Simulation summary

AlGa3In2Sb6 (Pmm2, no. 25) was studied in DFT (PBE), where its unit cell volume equals 390.3 Å³ and its number of formula units Z equals 1.
Within r2SCAN+rVV10, SnBr2 (P-3m1, no. 164) is found to have a unit cell volume (Z = 1) of 101.2 Å³.
GaSc2N3 (I4/mmm, no. 139) was studied in DFT (LDA), where its unit cell volume equals 125.3 Å³, its number of atoms in the cell equals 12 and its volume per atom equals 10.44 Å³.
Rh5Sc2GeB2 (P4/mbm, no. 127) was studied in DFT (r2SCAN), where its unit cell volume equals 262.8 Å³ and its number of formula units Z equals 2.
Within PET-OMAD-S (machine-learned potential), RbCs2SbF6 (Fm-3m, no. 225) is found to have a unit cell volume of 906.1 Å³, a number of atoms in the cell of 40 and a volume per atom of 22.65 Å³.
Within DFT (PBEsol), BiRuAs (P21/c, no. 14) is found to have a unit cell volume (Z = 4) of 249.4 Å³ and a volume per atom of 20.78 Å³.
Within TPSSh, SrRuTeO6 (P312) is found to have a unit cell volume (Z = 1) of 129.2 Å³.
Ga2InSb2As (P3m1, no. 156) was studied in DFT (PBEsol), where its unit cell volume (6 atoms) equals 170.8 Å³.
SnOS (P213, no. 198) was studied in DFT (LDA), where its unit cell volume equals 183.7 Å³ and its number of formula units Z equals 4.
Within r2SCAN+rVV10, ZnAgB4C16N16 (C2/m, no. 12) is found to have a unit cell volume (Z = 2) of 1163 Å³.
Ba(OH)F·H2O (Cm, no. 8) was studied in r2SCAN+rVV10, where its unit cell volume equals 148.1 Å³ and its number of formula units Z equals 2.
Mg2STe (I-42d, no. 122) was studied in MACE-MPA-0 (machine-learned potential), where its unit cell volume equals 454.7 Å³ and its number of formula units Z equals 4.